DFT results

derived from HSE06, and from the study of a defect (r²SCAN, against HSE06's band edges) gives interstitial H in Al2Ge2O7 [C2/c] a defect formation energy of hydrogen in the +1 charge state at the hydrogen donor transition level of 2.13 eV.